Simulation summary

FeMoPBi in No. 6 by PET-OMat-S (machine-learned potential) -> unit-cell volume 136.3 Å³, number of formula units Z 2
AuIn3As2Se2 in P-4m2 by PET-OMAD-S (machine-learned potential) -> unit cell volume (Z = 1) 221.7 Å³, volume per atom 27.71 Å³
LiNi<sub>2</sub>FeO<sub>4</sub> in No. 91 by r2SCAN+U -> cell volume (Z = 4) 289.6 Å³
TiO in No. 25 by r2SCAN+U -> unit cell volume (6 atoms) 75.06 Å³
Be<sub>2</sub>Zn<sub>3</sub>CdS<sub>4</sub>Te<sub>2</sub> in No. 1 by PET-MAD-S 1.6+D3(BJ) (machine-learned potential) -> conventional cell volume 249.6 Å³, number of formula units Z 1
ThTiSi<sub>3</sub> in No. 194 by r²SCAN -> unit cell volume 185.9 Å³, number of atoms in the cell 10
CrMoPt<sub>4</sub> in No. 123 by HSE -> unit-cell volume 86.26 Å³, number of formula units Z 1, volume per atom 14.38 Å³
ScHf<sub>2</sub>N in No. 11 by r²SCAN -> cell volume (8 atoms) 139.3 Å³, volume per atom 17.41 Å³
CePr<sub>2</sub>I<sub>2</sub>Br<sub>5</sub> in No. 139 by r2SCAN+U -> unit-cell volume 1307 Å³, number of atoms in the cell 40
Li2Cu in I4/mmm by HSE -> unit cell volume 90.96 Å³, number of atoms in the cell 6
CuAu<sub>2</sub>Al<sub>2</sub> in No. 164 by LDA -> unit cell volume 78.55 Å³, number of formula units Z 1
Cs<sub>2</sub>MnP<sub>2</sub> in No. 72 by r²SCAN -> unit cell volume (Z = 4) 677.4 Å³, volume per atom 33.87 Å³
GaAlNP in No. 156 by GGA-PBEsol -> cell volume 60.11 Å³, number of atoms in the cell 4
C<sub>3</sub>H<sub>9</sub>F<sub>5</sub>OSiTe in No. 14 by r2SCAN+rVV10 -> volume of the unit cell 868.8 Å³, number of formula units Z 4, volume per atom 10.86 Å³
Janus SnSSe by PET-MAD-S 1.6+D3(BJ) (machine-learned potential) -> unit cell volume (3 atoms) 73.16 Å³
Lu<sub>2</sub>CuRuO<sub>6</sub> in No. 14 by HSE -> conventional cell volume (Z = 2) 225.0 Å³, volume per atom 11.25 Å³
zircon-type ScVO<sub>4</sub> in No. 141 by r²SCAN -> cell volume V (24 atoms) 281.3 Å³
pyrite-type CuS<sub>2</sub> by GGA-PBEsol -> cell volume V (Z = 4) 187.1 Å³, volume per atom 15.59 Å³
HfPt2Au in Pmmn by r²SCAN -> unit cell volume (8 atoms) 133.8 Å³
diaoyudaoite (NaAl<sub>11</sub>O<sub>17</sub>) by r2SCANh -> unit cell volume (Z = 2) 607.8 Å³, volume per atom 10.48 Å³
Ba<sub>3</sub>Au<sub>4</sub>Sn<sub>4</sub> in No. 71 by r²SCAN -> cell volume 643.9 Å³, number of formula units Z 2, volume per atom 29.27 Å³
ordered AlSb<sub>0.5</sub>As<sub>0.5</sub> in No. 122 by r2SCAN+rVV10 -> unit cell volume (16 atoms) 412.2 Å³, volume per atom 25.76 Å³
LiBiO<sub>3</sub> in No. 148 by SevenNet-l3i5 (machine-learned potential) -> volume of the conventional unit cell (hexagonal axes) 392.0 Å³, number of formula units Z 6
Pb<sub>4</sub>CdS<sub>5</sub> in No. 79 by r2SCAN+rVV10+SOC -> unit cell volume 499.8 Å³, number of atoms in the cell 20, volume per atom 24.99 Å³